Simulation summary

r2SCAN run on Ti₂Ni₂Cu₃ (space group C2/m) finished: interband ε_2 at 3 eV = 26, interband ε_2 at 5 eV = 8.2
r2SCAN run on ZnSc₃N₂ (space group P6₃/mmc) finished: interband ε_2 at 3 eV = 5.6, interband ε_2 at 5 eV = 6.9
r2SCAN run on MgIrCuSn (space group F-43m) finished: interband ε_2 at 3 eV = 14, interband ε_2 at 5 eV = 8.3
r2SCAN run on Zr₃AgN (space group Pm-3m) finished: interband ε_2 at 0.5 eV = 3.1, interband ε_2 at 0.75 eV = 23, interband ε_2 at 1 eV = 24, interband ε_2 at 1.25 eV = 22, interband ε_2 at 1.5 eV = 21, interband ε_2 at 2 eV = 17
r2SCAN run on ordered Mg₀.₅Zn₁.₅Rh (space group P2₁/m) finished: interband ε_2 at 0.5 eV = 58, interband ε_2 at 0.75 eV = 27, interband ε_2 at 1 eV = 27, interband ε_2 at 1.25 eV = 29, interband ε_2 at 1.5 eV = 25, interband ε_2 at 2 eV = 19